DFT results

Within r2SCAN, LaPt3Cu2 (P6/mmm) is found to have an interband part of Im ε(ω) at a photon energy of 0.5 eV of 23, an interband part of Im ε(ω) at a photon energy of 0.75 eV of 24, an interband part of Im ε(ω) at a photon energy of 1 eV of 32, an interband part of Im ε(ω) at a photon energy of 1.25 eV of 41, an interband part of Im ε(ω) at a photon energy of 1.5 eV of 32 and an interband part of Im ε(ω) at a photon energy of 2 eV of 24.